Calculated properties

[DFT (r2SCAN)] YZr2 (Cmcm): heat of formation = 0.09 eV atom⁻¹
[DFT (r2SCAN)] Fe3Ge (Pm-3m, cubic), (110) face, top layer a half layer of Fe, then FeGe: outward shift δz of outer Fe atoms with respect to mid-slab = -0.23 Å